{"compound": "NbNi2Se3", "space_group": "P21/m, #11", "method": "r2SCAN+rVV10", "Ni 3d projected DOS at the Fermi level (states/eV per Ni atom)": 0.92, "Nb 4d projected DOS at the Fermi level (states/eV per Nb atom)": 0.47, "Se 4p projected DOS at the Fermi level (states/eV per Se atom)": 0.37}
{"compound": "LiTiHF6", "space_group": "P1", "method": "r2SCAN", "net magnetic moment μ [μB/atom]": 0.0}
{"compound": "monolayer α-In2Se3 (tetrahedral In down) on TiSe2", "method": "r2SCAN+rVV10 with HSE06 band edges", "remark": "this method failed a lab check: a barrier's change between two contacts, against spectra", "Schottky barrier Φn [eV]": 1.28, "Schottky barrier Φp [eV]": 0.255}
{"compound": "LiSrCuGeSe4", "space_group": "I-4", "method": "HSEsol", "computed lowest direct bandgap [eV]": 1.53, "computed Eg (with SOC) [eV]": 1.53, "calculated density [g/cm3]": 4.89, "ΔE vs. competing phases [meV per atom]": 18}